DFT results

crystal & space group & case & theory & remark & result & measured \\
\hline
Ti$_{17}$MnO$_3$ & R3m, No. 160 & double counting: fixed, bands: r2scan, kelvin: 600 & r2SCAN+DMFT at 600 K with a fixed double counting & - & percentage of magnetic-ion-derived states at the poorer edge of the DMFT gap E$_g$, reported as 0 if E$_g$ is zero or set by a wide band 0.00 % & - \\
MgCd$_4$O$_5$(110) & I4/mmm, No. 139 & t$_{film}$ = 9.3 Å & HSE06 & - & surface electron affinity 3.97 eV & - \\
LaRuIn$_5$ & P4/mmm, No. 123 & - & r²SCAN & - & a-axis length 4.698 angstrom; cell length c 7.683 angstrom & - \\
AuSbTe & C2/c, No. 15 & conduction electrons & HSE06+SOC & - & thermoelectric power at 900 K and a carrier density of 1e+18 cm⁻³ -87 μV K⁻¹; thermoelectric power at 900 K and a carrier density of 1e+19 cm⁻³ -150 μV K⁻¹; thermoelectric power at 900 K and a carrier density of 1e+20 cm⁻³ -229 μV K⁻¹; thermoelectric power at 900 K and a carrier density of 1e+21 cm⁻³ -86 μV K⁻¹ & - \\
Fe3Al & Immm & - & r²SCAN & - & Im ε$_{inter}$ at ħω = 0.5 eV 41; Im ε$_{inter}$ at ħω = 0.75 eV 33; Im ε$_{inter}$ at ħω = 1 eV 28; Im ε$_{inter}$ at ħω = 1.25 eV 23; Im ε$_{inter}$ at ħω = 1.5 eV 19; Im ε$_{inter}$ at ħω = 2 eV 17 & - \\
K$_2$Co(OH)$_6$ & R-3, No. 148 & - & r2SCAN+SOC & - & MAE/V 0.024 MJ/m³; anisotropy energy E$_{ani}$ 0.021 meV per magnetic atom & - \\
MgIn$_2$SnO$_6$ & R3, No. 146 & -0.5% strain applied along the [1-100] axis & PET-OMAD-S+D3(BJ) (machine-learned potential) & - & strain energy E$_s$ 0.192 meV atom⁻¹; uniaxial tensile stress (negative in compression) -1.037 GPa & - \\
Cu$_2$GeSSe$_2$ & Cmc2$_1$, No. 36 & - & AM05 & doubtful: the gap is so narrow that the bands may be crossed or inverted & calculated electronic band gap 0.14 eV & - \\
C16H10F8I2O3S & P-1 & - & r2SCAN+rVV10 & - & E$_f$ -0.53 eV/atom & - \\
K$_2$RhF$_6$ & P-3m1, No. 164 & - & r²SCAN & - & fluorine electric field gradient (V$_{zz}$) 16.5 ×10²¹ V/m²; η of the EFG at F 0.20 & - \\
ScIn3S6 & I41/amd & - & HSE06 & - & calculated electronic band gap 1.81 eV & - \\
TaRh$_2$Pt$_6$ & P4$_2$/mnm, No. 136 & - & r²SCAN & - & density of states at the Fermi energy 0.94 per eV per atom & - \\
gamma-Ge$_3$N$_4$ & Fd-3m, No. 227 & - & r2SCAN+D4 & - & G$_{iso}$ 185 GPa; E$_{iso}$ 446 GPa; isotropic Poisson's ratio 0.205; c$_{11}$ 412 GPa; c$_{12}$ 172 GPa; c$_{13}$ 172 GPa & shear modulus 141 GPa (γ, spinel, nanoindentation) \\
TaC10N2H10Cl4 & C2/m & - & r2SCAN+rVV10 & - & E$_f$ -0.34 eV/atom & - \\
Pt7Pd2 & P-62m & - & LDA & - & calculated electronic band gap 0.00 eV & - \\
NbPd$_6$Zn & P4/mmm, No. 123 & - & r²SCAN & - & unscreened plasma energy of the conduction electrons 3.37 eV; smallest principal value of unscreened ħω_p 2.46 eV; opaque-surface solar absorptance α$_{sol}$ 39 %; luminous transmittance T$_{lum}$ for a 10 nm thin film 10 %; hyperbolic bandwidth 0.00 eV; interband ε$_2$ averaged over 800–2500 nm 34 & - \\